First-principles data

Na3LiMn2O6 (C2/m) was studied in r²SCAN+U, where its electron effective mass at 3° from [101] equals 2.5 m0, its electron effective mass along b equals 2.6 m0 and its electron effective mass at 6° from [10−1] equals 7.0 m0. Within r²SCAN+rVV10, Cs2Ag2ThSe4 (C2/m, no. 12) is found to have an electron effective mass along b of 0.50 m0, a m_e* (11° from [001]) of 0.58 m0 and a conduction-band effective mass 11° off the bc-plane normal of 2.3 m0. Within r²SCAN+rVV10, ScSAt (Pmmn) is found to have an electron effective mass along b of 0.72 m0, an effective mass of electrons along the crystallographic c axis of 3.6 m0 and a m_e*[100] of 5.6 m0. S (P212121, no. 19) was studied in r²SCAN+rVV10, where its electron effective mass along b equals 0.66 m0, its effective mass of electrons along the crystallographic c axis equals 0.74 m0 and its m_e*[100] equals 2.3 m0.